DFT results

HSE06 + spin-orbit coupling gives electrons in the conduction band of AgSrAs [No. 194] a maximum S²σ/τ at 300 K for abs(S) ≥ 100 μV/K of 1.1 ×10¹⁰ W/(m K² s).

DFT-r2SCAN gives In6Au12Ag [No. 2] an In 5p PDOS per atom integrated over occupied states of 2.1 and a centre of gravity of the occupied In 5p states with respect to the Fermi energy of -4.07 eV.